Computed values

When LiCaF3 (Pnma) is calculated with r2SCAN+rVV10, the net magnetic moment is 0.00 μB per formula unit. We ran PBEsol on CoPt4Ge3 (I4/mmm) and found that its net magnetic moment is 0.00 μB per formula unit. When Ti5Si3 (P63/mcm) is calculated with r2SCAN, the net magnetic moment is 0.00 μB per formula unit. We ran PBE on Ca4Co4GeSi2 (Cmcm) and found that its net magnetic moment is 0.00 μB per formula unit. We ran r2SCANh on Cs2PdAs2 (Cmcm) and found that its net magnetic moment is 0.00 μB per formula unit. When BaV6O11 (P63/mmc) is calculated with r2SCANh, the net magnetic moment is 10.00 μB per formula unit. When Ti3Ru5 (Im-3m) is calculated with PW91 (remark: another spin order may be lower), the net magnetic moment is 1.47 μB per formula unit. We ran r2SCAN on La2Te3O12 (P-3m1) and found that its net magnetic moment is 0.00 μB per formula unit. When Sc2Co2Al (Immm) is calculated with r2SCAN, the net magnetic moment is 0.00 μB per formula unit. When IrMo3Te5 (P-1) is calculated with r2SCAN, the net magnetic moment is 0.00 μB per formula unit. When LiAsP2O7 (P-1) is calculated with r2SCAN, the net magnetic moment is 0.00 μB per formula unit. We ran optB88-vdW on MoVS3Se (P3m1) and found that its net magnetic moment is 0.82 μB per formula unit. We ran r2SCAN+rVV10 on HfGeS3 (R3c) and found that its net magnetic moment is 0.00 μB per formula unit. When BaGaCr2O8 (P-3) is calculated with r2SCAN+U, the net magnetic moment is 1.00 μB per formula unit. We ran r2SCAN on CaRu4Bi12 (Im-3) (remark: the magnetic order is undecided) and found that its net magnetic moment is 0.47 μB per formula unit. When Cu4Zn4Sc2S9 (P3m1) is calculated with r2SCAN, the net magnetic moment is 0.00 μB per formula unit.